DFT results

monoclinic MgCdHg₄Zn₂Te₈ (#8); r²SCAN; Cd–neighbour distance averaged over the 4 closest atoms: 2.827 Å; Mg–neighbour distance averaged over the 4 closest atoms: 2.784 Å